DFT results

With a learned potential, harmonic, at constant volume, without any electrons' part, on a structure that the potential relaxed and DFT didn't, we obtain for monoclinic Hf₁₆Nb₁₇Ge₁₅ (hafnium niobium germanide) [Cm] a MLIP harmonic CV(298 K) of 1123 J/(mol K).
With a learned potential, harmonic, at constant volume, without any electrons' part, on a structure that the potential relaxed and DFT didn't, we obtain for BaNi5Ge3 [Cmcm] a MLIP harmonic CV(298 K) of 209.7 J/(mol K).
With PET-MAD, harmonic, at constant volume, on a structure that the potential relaxed and DFT didn't, we obtain for tetragonal MgTa₂N₄ (magnesium tantalum nitride) [I4̄2d] a MLIP harmonic CV(298 K) of 126.7 J/(mol K).
Calculations on Sc2MoN4 [Pnma] with PET-MAD, harmonic, at constant volume, on a structure that the potential relaxed and DFT didn't yield a MLIP harmonic CV(298 K) of 126.0 J/(mol K).
With a learned potential, harmonic, at constant volume, without any electrons' part, on a structure that the potential relaxed and DFT didn't, we obtain for La2NiN [Cmcm] a MLIP harmonic CV(298 K) of 94.0 J/(mol K).
With PET-MAD, harmonic, at constant volume, on a structure that the potential relaxed and DFT didn't, we obtain for Mg2Ga2PN5 [Pna21] a MLIP harmonic CV(298 K) of 164 J/(mol K).
With a learned potential, harmonic, at constant volume, without any electrons' part, on a structure that the potential relaxed and DFT didn't, we obtain for tetragonal Sc₅As₄Se [I4/m] a MLIP harmonic CV(298 K) of 232 J/(mol K).
Calculations on trigonal Bi₂PtO₆ (bismuth platinum oxide) [P321] with PET-MAD, harmonic, at constant volume, on a structure that the potential relaxed and DFT didn't yield a MLIP harmonic CV(298 K) of 180.9 J/(mol K).
Calculations on orthorhombic Ga₂AlN₃ (gallium aluminum nitride) [Cmc2₁] with a learned potential, harmonic, at constant volume, on a structure that the potential relaxed and DFT didn't yield a MLIP harmonic CV(298 K) of 98.4 J/(mol K).
With PET-OMat, harmonic, at constant volume, on a structure that the potential relaxed and DFT didn't, we obtain for triclinic LaNiInRuO₆ [P1̄] a MLIP harmonic CV(298 K) of 204 J/(mol K).
Calculations on trigonal Mg₅P₂Te₂ [P3̄m1] with PET-MAD, harmonic, at constant volume, on a structure that the potential relaxed and DFT didn't yield a MLIP harmonic CV(298 K) of 206.1 J/(mol K).
Calculations on orthorhombic CdBeO₂ (cadmium beryllium oxide) [Pca2₁] with PET-MAD, harmonic, at constant volume, on a structure that the potential relaxed and DFT didn't yield a MLIP harmonic CV(298 K) of 70.0 J/(mol K).
Calculations on triclinic NaBa₁₅Sr₇GdAs₁₆ [P1] with a learned potential, harmonic, at constant volume, without any electrons' part, on a structure that the potential relaxed and DFT didn't yield a MLIP harmonic CV(298 K) of 972 J/(mol K).
With a learned potential, harmonic, at constant volume, without any electrons' part, on a structure that the potential relaxed and DFT didn't, we obtain for tetragonal Cs₂Ba₂OTe₂ [I4/mmm] a MLIP harmonic CV(298 K) of 170.1 J/(mol K).
With a learned potential, harmonic, at constant volume, without any electrons' part, on a structure that the potential relaxed and DFT didn't, we obtain for monoclinic titanium(IV) carbonate (Ti(CO₃)₂) [P2₁/c] a MLIP harmonic CV(298 K) of 130.5 J/(mol K).
With a learned potential, harmonic, at constant volume, without any electrons' part, on a structure that the potential relaxed and DFT didn't, we obtain for orthorhombic YOsSi (yttrium osmium silicide) [Pnma] a MLIP harmonic CV(298 K) of 68.7 J/(mol K).